## SnSe2 in Fd-3m
PET-OMat-S (machine-learned potential) results
volume of the conventional unit cell (Z = 16): 1335 Å³

## TaPd6Cu5 in Cmmm, orthorhombic
GGA-PBEsol results
volume of the conventional unit cell (24 atoms): 323.3 Å³

## Ru3Cd7 in Im-3m
r²SCAN results
volume of the conventional unit cell (40 atoms): 825.1 Å³

## CsBe2I5 in C2, monoclinic
GGA-PBEsol results
volume of the conventional unit cell: 585.3 Å³
number of formula units Z: 2
volume per atom: 36.58 Å³

## Sr2La3Nb3O14 in C2, monoclinic
r²SCAN results
volume of the conventional unit cell (44 atoms): 646.4 Å³

## AgBr3 in R-3m, rhombohedral
PET-OMat-S (machine-learned potential) results
volume of the conventional unit cell (hexagonal axes, Z = 3): 394.7 Å³

## C10H6Se2 in P-1, triclinic
HSE06+D3 results
volume of the conventional unit cell (36 atoms): 440.7 Å³

## MgPdAl in Pnma, orthorhombic
r²SCAN results
volume of the conventional unit cell (Z = 4): 199.4 Å³

## MgTaB4 in P6/mmm
r²SCAN results
volume of the conventional unit cell (6 atoms): 56.10 Å³

## BaRhBi in C2/m
r²SCAN results
volume of the conventional unit cell (12 atoms): 364.1 Å³

## ZnGaSn in F-43m
r²SCAN results
volume of the conventional unit cell: 257.3 Å³
number of formula units Z: 4

## Pb5STe4 in R-3m, rhombohedral
MS2 results
volume of the conventional unit cell (hexagonal axes): 953.5 Å³
number of formula units Z: 3

## K2HgSe in Fm-3m
GGA-PBEsol results
volume of the conventional unit cell: 484.0 Å³
number of atoms in the cell: 16
volume per atom: 30.25 Å³

## hexagonal CsMgCl3 in P63/mmc
r2SCAN0 results
volume of the conventional unit cell: 283.7 Å³
number of formula units Z: 2

## ZrTaO4 in P21/c, monoclinic
HSE results
volume of the conventional unit cell (12 atoms): 148.0 Å³

## Y3Au4Ga7 in C2/m, monoclinic
r²SCAN results
volume of the conventional unit cell: 533.4 Å³
number of formula units Z: 2